crystal & theory & Eb [meV Å⁻²] & interlayer separation [Å] & interface dipole energy [eV] \\
\hline
vertical LaOI/WS2 heterostructure of monolayers & r2SCAN+rVV10 & 13.1 & 3.61 & -0.0738 \\